V5Se4 (I4/m)
functional: PBEsol
cell volume: 275.9 Å³
number of atoms in the cell: 18

W6CdPbSe6 (P-6)
functional: PET-OMat-S (machine-learned potential)
unit cell volume: 310.9 Å³
number of formula units Z: 1
volume per atom: 22.21 Å³